When Rb7SmFe6O2(PO4)8 [P-1] is calculated with r²SCAN+U, the net non-4f magnetic moment is 0.00 μB per formula unit.
When HoTi2Ga4 [I4/mmm] is calculated with DFT-r2SCAN, the net non-4f magnetic moment is 0.00 μB per formula unit.
We ran DFT-r2SCAN on Nd3Co11B4 [P6/mmm] and found that its net non-4f magnetic moment is 9.93 μB per formula unit and its magnetization μ₀M without 4f moments is 0.53 T.
When Ba2NdRuO6 [Fm-3m] is calculated with DFT-r2SCAN, the net non-4f magnetic moment is 0.00 μB per formula unit.
When Tb5Br8 [C2/m] is calculated with r²SCAN+rVV10, the net non-4f magnetic moment is 0.50 μB per formula unit, the magnetization μ₀M without 4f moments is 0.015 T and the degree of spin polarisation at the Fermi energy in per cent (4f moments omitted) is 78.
When HoHg2 [P6/mmm] is calculated with DFT-r2SCAN, the net non-4f magnetic moment is 0.20 μB per formula unit, the magnetization μ₀M without 4f moments is 0.034 T and the degree of spin polarisation at the Fermi energy in per cent (4f moments omitted) is 21.
When Tl3Ho3US8 [R-3m] is calculated with r²SCAN+rVV10, the net non-4f magnetic moment is 0.00 μB per formula unit.